compound & symmetry & case & functional & remark & pairing energy (positive = bound) for La_Hf× + Mg_Hf• → (La_Hf–Mg_Hf)• [eV] \\
\hline
HfO2 & Pca21 & La on Hf's site next to Mg on Hf's site & DFT-HSE06 & the host may rearrange around La_Hf–Mg_Hf(+1); the host may rearrange around Mg_Hf(+1) & 1.06 \\